Calculated properties

We ran PBEsol+DMFT on ZrFe₄Al₈ intermetallic (space group No. 139) (under 5 GPa pressure) and found that its electronic specific heat coefficient is 138.8 mJ/(mol K²).

We ran PBEsol+DMFT on TaRh₂ intermetallic (space group No. 65) and found that its electronic specific heat coefficient is 3.306 mJ/(mol K²).

When TiHfIr₂ intermetallic (space group No. 123) (keeping the ScHfIr₂ lattice) is calculated with PBEsol+DMFT, the electronic specific heat coefficient is 9.720 mJ/(mol K²).

When NbMoAgAl5 (space group Pmm2) is calculated with PBEsol+DMFT, the electronic specific heat coefficient is 6.720 mJ/(mol K²).

When MnFe₄Al₃ intermetallic (space group No. 123) (+1% strain applied along the [001] axis) is calculated with PBEsol+DMFT, the electronic specific heat coefficient is 64.352 mJ/(mol K²).

When a (001)-oriented surface of IrCo₂ intermetallic (space group No. 12) (thickness t = 11.6 Å) is calculated with PBEsol+DMFT, the electronic specific heat coefficient is 38.73 mJ/(mol K²).

We ran PBEsol+DMFT on Ni₅Cu₆ intermetallic (space group No. 12) and found that its electronic specific heat coefficient is 38.64 mJ/(mol K²).

When α-Ti (space group No. 194) (+1.5% (101̄0) biaxial strain, out-of-plane dimension fixed) is calculated with PBEsol+DMFT, the electronic specific heat coefficient is 2.725 mJ/(mol K²). In the lab, unstrained Ti (α (hcp), P63/mmc) shows a Sommerfeld coefficient of 3.45 mJ/(mol K²).

When MgScTi intermetallic (space group No. 129) is calculated with PBEsol+DMFT, the electronic specific heat coefficient is 8.871 mJ/(mol K²).

When a (112̄0)-oriented surface of PdAu₂ intermetallic (space group No. 166) (thickness t = 7.1 Å) is calculated with PBEsol+DMFT (remark: doubtful: the k-mesh, or the interpolation on it, may be too coarse), the electronic specific heat coefficient is 2.910 mJ/(mol K²).

When Ti2FeIr2CuGa2 (space group P-4m2) is calculated with PBEsol+DMFT, the electronic specific heat coefficient is 20.264 mJ/(mol K²).

When lanthanum lutetium copper oxide (LaLuCu₂O₅) (space group No. 8) (+2.4% strain applied along the [010] axis) is calculated with PBEsol+DMFT, the electronic specific heat coefficient is 11.259 mJ/(mol K²).